Computed values

LaMoN3 (R3c) / r2SCAN / electron effective mass for density of states calculations: 4.5 m_e / effective density of states in the conduction band at 300 K: 2.4e+20 cm⁻³ / CB1–CB2 separation: 0.00 eV / m_h*: 1.3 m_e / m_dh*: 2.8 m_e / valence band effective density of states N_v at 300 K: 1.2e+20 cm⁻³
GaBa2HP4O14 (P-1, No. 2), hole transport / HSE06 with spin–orbit coupling / thermoelectric power (TEP) at 300 K with doping of 1e+18 per cubic centimetre: 710 uV/K / thermoelectric power (TEP) at 300 K with doping of 1e+19 per cubic centimetre: 512 uV/K / thermoelectric power (TEP) at 300 K with doping of 1e+20 per cubic centimetre: 314 uV/K / thermoelectric power (TEP) at 300 K with doping of 1e+21 per cubic centimetre: 124 uV/K
I-42d AgGaTe2(110) on I-42d ZnSnSb2(110) / r2SCAN+rVV10 with HSE06 band edges (remark: not checked against measurements) / ΔE_v (film relative to the substrate): -0.52 eV / ΔE_c (film relative to the substrate): 0.17 eV
C54 TiGe2 (Fddd) / PET-OMat-S (machine-learned potential) / wavenumber of the lowest-lying optical phonon at the Brillouin zone centre (negative if imaginary): 94.14 1/cm
ZnRhNi2 (I4/mmm, No. 139) / r2SCAN / N(E_F): 0.60 per eV per atom
RhCoKCl6 (C2, No. 5) / HSE06 / maximum absolute local magnetic moment on Co (atomic-sphere integration): 2.69 μB
A15 trichromium silicide / r2SCAN / ρ: 6.67 g/cc / energy relative to the most stable decomposition products: -17 meV per atom / cohesive energy per atom: 3.94 eV/atom / total density of states (TDOS) at E_F: 0.58 per eV per atom [experiment: density 6.5 g/cm³ (A15)]
L10 MnPt (110)/TiO2 (112) [I41/amd] Schottky contact / r2SCAN+rVV10 with HSE06 band edges (remark: this method failed a lab check: a barrier's change between two metals on one substrate) / electron Schottky barrier: 0.454 eV / hole Schottky barrier: 3.14 eV
NiPrSi (I41md, No. 109) / HSE06 / net magnetic moment μ: 0.70 Bohr magnetons per atom
Ge0.75Zn0.25Se (Pnma), random alloy / r2SCAN+rVV10 / volume: 24.6 Å³/atom
magnesium dimolybdate (MgMo2O7) (P21, No. 4) / r2SCAN / energy above the ground-state hull: 100 meV per atom / cohesive energy per atom: 5.51 eV/atom / ρ: 3.43 g/cc
amorphous Al25Hf12.5O62.5, niobium on the hafnium site, mean value for the sites sampled / HSE06 (remark: this method missed its lab check; a learned potential made the glass; often inside a band) / vertical charge transition level above the VBM, charge 0 to -1: 5.78 eV / energy separation from the vertical 0 → -1 level up to the conduction band edge: -0.05 eV